r2SCAN meta-GGA run on Au1 Pd2 Ti2 [Cmcm, no. 63] finished: plasma frequency = 2.92 eV, rms Fermi velocity = 2.75 ×10⁵ m/s, resistivity times mean free path = 17.8 ×10⁻¹⁶ Ω m², lowest plasma frequency = 2.73 eV, highest plasma frequency = 3.10 eV, resistivity times mean free path along best axis = 16.6 ×10⁻¹⁶ Ω m²